Computed values

When YLaCl₆ (P-6) is calculated with PBE, the cell volume V is 206.4 Å³ and the number of formula units Z is 1.
We ran HSE06 on Al₂Co₃Sr (P6/mmm) (remark: doubtful) and found that its cell volume V (Z = 1) is 106.9 Å³.
When AuY₃Te₂ (Fddd) is calculated with r2SCAN+rVV10, the cell volume V (Z = 16) is 2703 Å³.
When ilmenite-type zinc metasilicate is calculated with PBE, the cell volume V (hexagonal axes) is 279.6 Å³ and the number of formula units Z is 6.
We ran PBEsol on BaCdBiF (P4/nmm) and found that its cell volume V (8 atoms) is 208.1 Å³.
We ran MACE-MPA-0 (machine-learned potential) on GaAu₅Sc₆ (Cmmm) and found that its cell volume V (24 atoms) is 473.2 Å³ and its volume per atom is 19.71 Å³.
When MgInGaSn (F-43m) is calculated with r2SCAN, the cell volume V is 372.6 Å³ and the number of atoms in the cell is 16.
When Sr5Nb4O15 (P-3c1) is calculated with r2SCAN, the cell volume V is 639.4 Å³ and the number of formula units Z is 2.
We ran PBEsol on CuAg₂NTe₄ (P-42₁m) and found that its cell volume V (Z = 2) is 395.1 Å³.
When Pd₂ThGe₂ (I4/mmm) is calculated with r2SCAN, the cell volume V (Z = 2) is 189.3 Å³ and the volume per atom is 18.93 Å³.
When Al₄NP₃ (R3m) is calculated with optB88-vdW, the cell volume V (hexagonal axes) is 434.6 Å³ and the number of formula units Z is 3.
We ran PBEsol on UAl2 (Fd-3m) and found that its cell volume V (Z = 8) is 440.8 Å³.
When HfHg₂Se₂ (P-3m1) is calculated with r2SCAN+rVV10, the cell volume V is 134.7 Å³, the number of atoms in the cell is 5 and the volume per atom is 26.93 Å³.
We ran HSE06 on GaRuSr₂ (R3m) and found that its cell volume V (hexagonal axes, 12 atoms) is 395.6 Å³.
When GaCo₁₀B₃ (Fm-3m) is calculated with r2SCAN, the cell volume V (Z = 8) is 1111 Å³.
We ran HSE06 on SrMg2O3 (Immm) and found that its cell volume V is 146.2 Å³, its number of formula units Z is 2 and its volume per atom is 12.18 Å³.
When Zn₂SeS (P6₃mc) is calculated with Stillinger-Weber (force field), the cell volume V is 171.4 Å³ and the number of formula units Z is 2.
We ran r2SCAN on HfBe₂N₂ (R-3m) and found that its cell volume V (hexagonal axes) is 156.2 Å³ and its number of formula units Z is 3.
When Sr4Pd8As4BiSbP2 (I4mm) is calculated with MACE-MPA-0 (machine-learned potential), the cell volume V is 841.0 Å³ and the number of atoms in the cell is 40.
When potassium hexafluoroantimonate(V) (F-43m) is calculated with PBE0, the cell volume V (Z = 4) is 659.2 Å³.
We ran PBEsol on Zn₃Be₃Se₄Te₂ (P3m1) and found that its cell volume V (Z = 1) is 257.8 Å³.
We ran HSE06+D3 on cadmium(II) iodide (P-3m1) and found that its cell volume V (15 atoms) is 558.4 Å³ and its volume per atom is 37.23 Å³.
When Pt₂TaSc (Amm2) is calculated with MACE-MPA-0 (machine-learned potential), the cell volume V (Z = 2) is 139.9 Å³.
When Co2Ag5Al (P4mm) is calculated with r2SCAN, the cell volume V (8 atoms) is 122.6 Å³.
When Ca₃PN₃ (P4/mmm) is calculated with PET-MAD-S 1.6 (machine-learned potential), the cell volume V (Z = 1) is 104.8 Å³.
When MgLi₂GeTe₄ (I-42m) is calculated with HSE06, the cell volume V (Z = 2) is 493.4 Å³.
We ran r2SCAN+U+rVV10 on CrBiCl₆ (P6₃) and found that its cell volume V is 446.9 Å³ and its number of atoms in the cell is 16.
We ran HSE06 on BiGaCdSe (R3m) and found that its cell volume V (hexagonal axes) is 366.2 Å³ and its number of atoms in the cell is 12.
When BiYO₄ (P2₁/c) is calculated with r2SCAN, the cell volume V is 171.6 Å³ and the number of formula units Z is 2.
When CuGe₂Sb₃ (Imm2) is calculated with PBEsol, the cell volume V (Z = 2) is 328.6 Å³ and the volume per atom is 27.38 Å³.
When MgSr₂Li₄Si₂N₆ (C2/m) is calculated with r2SCAN, the cell volume V (Z = 2) is 351.6 Å³.
When Bi₂Eu₂Sr (P-3m1) is calculated with r2SCAN, the cell volume V (Z = 1) is 193.4 Å³.